Simulation summary

SrMg(CO3)2 (R-3) was studied in r2SCAN, where its net magnetic moment equals 0.00 μB/formula unit.

Within r²SCAN+rVV10, epsilon-FeHO2 (remark: other calculations of this phase find no net moment) is found to have a total magnetic moment of 5.0 μB/formula unit.

Within r²SCAN+rVV10, Ag3KS2 (Fd-3m, No. 227) is found to have a magnetic moment of 0.00 μB per formula unit.

C8Cl5Mg4Na13O24 (F23, No. 196) was studied in r2SCAN, where its total magnetic moment per formula unit equals 0.00 μB.

B16Li5NdO28 (P1, No. 1) was studied in r2SCAN (remark: 4f moments left out), where its magnetic moment equals 0.00 μB/formula unit.

CsTe2Ti (C2/c, No. 15) was studied in SCAN+rVV10, where its total spin moment equals 1.0 μB per formula unit.

Within r2SCAN, CaCl4CuNa (Pnma, No. 62) is found to have a total magnetic moment of 0.00 μB/formula unit.

Within r2SCAN, zinc fluorozirconate (Fm-3m, No. 225) is found to have a total spin moment of 0.00 μB per formula unit.

Ba5O14V5 (P-3m1, No. 164) was studied in vdW-DF2, where its net moment per formula unit equals 5.00 μB.

Within r²SCAN+rVV10, caesium metaarsenite (Ima2, No. 46) is found to have a net moment of 0.00 μB/formula unit.

alpha-zirconium tungstate was studied in r²SCAN+rVV10, where its net moment per formula unit equals 0.00 μB.

GaAsSe3 (Cmc21) was studied in r²SCAN+rVV10, where its total magnetic moment equals 0.00 μB per formula unit.

Within r2SCAN, Ag2CaSi2 (Pmma, No. 51) is found to have a net magnetic moment of 0.00 μB per formula unit.

Within HSE06, K2Mn2SSeTe (Cm, No. 8) (remark: another spin order may be lower) is found to have a magnetic moment per formula unit of 10.00 μB.

monoclinic gallium sesquisulfide was studied in r2SCAN, where its magnetic moment per formula unit equals 0.00 μB.

Within r2SCAN, Sc6Sn5 (Ibam, No. 72) is found to have a total magnetic moment per formula unit of 0.00 μB.

Within optB86b-vdW, Ho3SnTe2 (Immm, No. 71) (remark: 4f moments left out) is found to have a total spin moment of 0.00 μB per formula unit.

CuGdOSe (P4/nmm, No. 129) was studied in PBE, where its total spin moment equals 0.00 μB per formula unit.

Within PBE, CoAuIn2 (Cmmm) (remark: doubtful; another spin order may be lower) is found to have a magnetic moment of 0.96 μB/formula unit.

O12PaRb2U3 (R-3m, No. 166) was studied in r2SCAN, where its net magnetic moment equals 1.00 μB per formula unit.

Within r2SCAN, Mn7W2N9 (P21) is found to have a magnetic moment of 0.00 μB per formula unit.

AlBe2CN (Pnma, No. 62) was studied in r2SCAN, where its total magnetic moment per formula unit equals 0.00 μB.

ErH3O3 (P63/m) was studied in optPBE-vdW (remark: not the ground state), where its magnetic moment per formula unit equals 3.00 μB.

Within r2SCAN, Na2Ti4O9 (C2/m) is found to have a magnetic moment of 0.00 μB/formula unit.

Within AM05, CoMnNi2 (Pmmm, No. 47) is found to have a magnetic moment per formula unit of 0.00 μB.

Within PBE, Ca5Cu4Ni (P2_1/m, No. 11) is found to have a total magnetic moment of 0.01 μB/formula unit.

Within r²SCAN+rVV10, LaTh (Fd-3m, No. 227) is found to have a magnetic moment of 0.00 μB per formula unit.

FeGe2Ti2 (P4/mbm, No. 127) was studied in r2SCAN, where its total magnetic moment per formula unit equals 0.00 μB.

Within r²SCAN+U+rVV10, RbCu4Cl7 (Pmn21) is found to have a net magnetic moment of 2.00 μB per formula unit.

Within r2SCAN, dipotassium disilicate (I4/m, No. 87) is found to have a magnetic moment of 0.00 μB/formula unit.

Within r²SCAN+rVV10, chromium mononitride (I4/mmm, No. 139) is found to have a total spin moment of 0.00 μB/formula unit.

ZnThN2 (P63/mmc) was studied in r2SCAN, where its total magnetic moment equals 0.00 μB/formula unit.